## NbCoO4 (C2/m, no. 12)
r2SCAN+U results
elastic stiffness constant C11: 326 GPa
elastic stiffness constant C12: 118 GPa
elastic stiffness constant C13: 115 GPa
elastic stiffness constant C22: 395 GPa
elastic stiffness constant C23: 77.1 GPa
elastic stiffness constant C33: 394 GPa

## V3Mo3Al2 (R32)
r²SCAN results
elastic stiffness constant C11: 322 GPa
elastic stiffness constant C12: 132 GPa
elastic stiffness constant C13: 146 GPa
elastic stiffness constant C33: 325 GPa
elastic stiffness constant C44: 101 GPa
elastic stiffness constant C14: 20.7 GPa

## InSb2Se4Br (C2/m)
r2SCAN+rVV10 results
elastic stiffness constant C44: 13.9 GPa
elastic stiffness constant C55: 18.4 GPa
elastic stiffness constant C66: 28.7 GPa
elastic stiffness constant C15: 10.9 GPa
elastic stiffness constant C25: 7.0 GPa
elastic stiffness constant C35: -1.3 GPa

## hollandite Ir4KO8 (C2/m, no. 12)
r²SCAN results
elastic stiffness constant C11: 213 GPa
elastic stiffness constant C12: 105 GPa
elastic stiffness constant C13: 143 GPa
elastic stiffness constant C22: 411 GPa
elastic stiffness constant C23: 113 GPa
elastic stiffness constant C33: 238 GPa

## Rh2SbTe3 (Pm, no. 6)
r²SCAN results
elastic stiffness constant C11: 154 GPa
elastic stiffness constant C12: 81.2 GPa
elastic stiffness constant C13: 72.6 GPa
elastic stiffness constant C22: 172 GPa
elastic stiffness constant C23: 56.4 GPa
elastic stiffness constant C33: 200 GPa

## Ga5CuSc6 (Cmmm, no. 65)
r²SCAN results
elastic stiffness constant C11: 169 GPa
elastic stiffness constant C12: 17.5 GPa
elastic stiffness constant C13: 74.4 GPa
elastic stiffness constant C22: 167 GPa
elastic stiffness constant C23: 71.9 GPa
elastic stiffness constant C33: 114 GPa

## SnPd4Sr2As3 (P-4m2, no. 115)
r²SCAN results
elastic stiffness constant C11: 121 GPa
elastic stiffness constant C12: 58.6 GPa
elastic stiffness constant C13: 85.7 GPa
elastic stiffness constant C33: 129 GPa
elastic stiffness constant C44: 30.6 GPa
elastic stiffness constant C66: 25.9 GPa

## CoPb2TeO6 (P-1, no. 2)
r2SCAN+U results
elastic stiffness constant C44: 21.3 GPa
elastic stiffness constant C55: 44.2 GPa
elastic stiffness constant C66: 37.2 GPa
elastic stiffness constant C14: 11.9 GPa
elastic stiffness constant C15: -1.6 GPa
elastic stiffness constant C16: -5.1 GPa

## Na3P3O6N3H3·H2O (C2)
r²SCAN results
elastic stiffness constant C11: 76.1 GPa
elastic stiffness constant C12: 25.2 GPa
elastic stiffness constant C13: 21.5 GPa
elastic stiffness constant C22: 63.6 GPa
elastic stiffness constant C23: 25.3 GPa
elastic stiffness constant C33: 81.7 GPa

## PdAgTe4 (C2/m, no. 12)
r2SCAN+rVV10 results
elastic stiffness constant C11: 81.9 GPa
elastic stiffness constant C12: 57.2 GPa
elastic stiffness constant C13: 23.4 GPa
elastic stiffness constant C22: 94.6 GPa
elastic stiffness constant C23: 21.3 GPa
elastic stiffness constant C33: 77.9 GPa

## ScZn2AsO6 (C2/c, no. 15)
r²SCAN results
elastic stiffness constant C11: 214 GPa
elastic stiffness constant C12: 97.8 GPa
elastic stiffness constant C13: 111 GPa
elastic stiffness constant C22: 288 GPa
elastic stiffness constant C23: 131 GPa
elastic stiffness constant C33: 331 GPa

## Sr2Y3Sn4 (P21/c)
r²SCAN results
elastic stiffness constant C11: 92.2 GPa
elastic stiffness constant C12: 37.9 GPa
elastic stiffness constant C13: 30.3 GPa
elastic stiffness constant C22: 87.7 GPa
elastic stiffness constant C23: 28.4 GPa
elastic stiffness constant C33: 95.5 GPa

## ZnBiO3 (R3, no. 146)
r²SCAN results
elastic stiffness constant C11: 213 GPa
elastic stiffness constant C12: 129 GPa
elastic stiffness constant C13: 83.2 GPa
elastic stiffness constant C33: 179 GPa
elastic stiffness constant C44: 32.4 GPa
elastic stiffness constant C14: 7.6 GPa

## ThLaN2I (P2_1/m, no. 11)
r2SCAN+rVV10 results
elastic stiffness constant C11: 64.1 GPa
elastic stiffness constant C12: 25.8 GPa
elastic stiffness constant C13: 35.6 GPa
elastic stiffness constant C22: 116 GPa
elastic stiffness constant C23: 47.6 GPa
elastic stiffness constant C33: 107 GPa

## Ce2NCl2F (Ibam, no. 72)
r2SCAN+U results
elastic stiffness constant C44: 28.5 GPa
elastic stiffness constant C55: 35.3 GPa
elastic stiffness constant C66: 26.0 GPa

## VLa7O7Se5 (Cmcm, no. 63)
r²SCAN results
elastic stiffness constant C44: 22.1 GPa
elastic stiffness constant C55: 37.9 GPa
elastic stiffness constant C66: 30.4 GPa

## BaRh2P4O14 (P-1, no. 2)
r²SCAN results
elastic stiffness constant C45: 2.8 GPa
elastic stiffness constant C46: -1.8 GPa
elastic stiffness constant C56: -2.2 GPa

## NbSc3 (Pmm2, no. 25)
r²SCAN results
elastic stiffness constant C11: 138 GPa
elastic stiffness constant C12: 43.9 GPa
elastic stiffness constant C13: 52.9 GPa
elastic stiffness constant C22: 129 GPa
elastic stiffness constant C23: 56.8 GPa
elastic stiffness constant C33: 127 GPa

## CaY2HfO6 (R3)
r²SCAN results
elastic stiffness constant C15: 7.3 GPa

## double perovskite IrSm2NaO6
r²SCAN results
elastic stiffness constant C44: 67.6 GPa
elastic stiffness constant C55: 46.2 GPa
elastic stiffness constant C66: 69.5 GPa
elastic stiffness constant C15: 2.9 GPa
elastic stiffness constant C25: -7.0 GPa
elastic stiffness constant C35: 6.2 GPa

## BiY4As2Te (P2/m, no. 10)
r2SCAN+rVV10 results
elastic stiffness constant C44: 62.7 GPa
elastic stiffness constant C55: 62.7 GPa
elastic stiffness constant C66: 49.2 GPa
elastic stiffness constant C15: -20.4 GPa
elastic stiffness constant C25: 20.3 GPa
elastic stiffness constant C35: -0.1 GPa

## V4CAs2 (Pbam, no. 55)
r²SCAN results
elastic stiffness constant C11: 360 GPa
elastic stiffness constant C12: 131 GPa
elastic stiffness constant C13: 105 GPa
elastic stiffness constant C22: 278 GPa
elastic stiffness constant C23: 63.9 GPa
elastic stiffness constant C33: 223 GPa

## Ca3Ni2O6 (I4/mmm)
r2SCAN+U results
elastic stiffness constant C11: 219 GPa
elastic stiffness constant C12: 100 GPa
elastic stiffness constant C13: 82.5 GPa
elastic stiffness constant C33: 214 GPa
elastic stiffness constant C44: 52.9 GPa
elastic stiffness constant C66: 87.2 GPa

## SnLa2CaO6 (R-3, no. 148)
r²SCAN results
elastic stiffness constant C11: 223 GPa
elastic stiffness constant C12: 97.9 GPa
elastic stiffness constant C13: 51.4 GPa
elastic stiffness constant C33: 173 GPa
elastic stiffness constant C44: 47.7 GPa
elastic stiffness constant C14: -4.3 GPa

## sodium aluminium sulfate (C2/m, no. 12)
r²SCAN results
elastic stiffness constant C44: 35.9 GPa
elastic stiffness constant C55: 21.6 GPa
elastic stiffness constant C66: 56.8 GPa
elastic stiffness constant C15: -9.5 GPa
elastic stiffness constant C25: -10.8 GPa
elastic stiffness constant C35: -7.8 GPa

## Mg2Rh5B4 (Fmmm)
r²SCAN results
elastic stiffness constant C11: 332 GPa
elastic stiffness constant C12: 97.6 GPa
elastic stiffness constant C13: 90.8 GPa
elastic stiffness constant C22: 262 GPa
elastic stiffness constant C23: 128 GPa
elastic stiffness constant C33: 395 GPa

## Al3ZnBa4 (Pmm2, no. 25)
r²SCAN results
elastic stiffness constant C44: 11.5 GPa
elastic stiffness constant C55: 4.0 GPa
elastic stiffness constant C66: 14.3 GPa

## MoW2Nb (Immm, no. 71)
r²SCAN results
elastic stiffness constant C44: 153 GPa
elastic stiffness constant C55: 99.0 GPa
elastic stiffness constant C66: 109 GPa

## Nb2TaC3 (C2/m, no. 12)
r²SCAN results
elastic stiffness constant C44: 254 GPa
elastic stiffness constant C55: 248 GPa
elastic stiffness constant C66: 218 GPa
elastic stiffness constant C15: -46.5 GPa
elastic stiffness constant C25: 46.8 GPa
elastic stiffness constant C35: 0.7 GPa

## Ba2Mg4Sn3Sb (P-4m2)
r²SCAN results
elastic stiffness constant C11: 69.5 GPa
elastic stiffness constant C12: 26.4 GPa
elastic stiffness constant C13: 25.3 GPa
elastic stiffness constant C33: 74.9 GPa
elastic stiffness constant C44: 29.2 GPa
elastic stiffness constant C66: 19.5 GPa

## Sc2AsTe (R-3m, no. 166)
r²SCAN results
elastic stiffness constant C11: 145 GPa
elastic stiffness constant C12: 39.5 GPa
elastic stiffness constant C13: 50.8 GPa
elastic stiffness constant C33: 133 GPa
elastic stiffness constant C44: 61.8 GPa
elastic stiffness constant C14: 16.5 GPa

## Au4Ag3Pd2 (C2/m, no. 12)
r²SCAN results
elastic stiffness constant C46: -3.2 GPa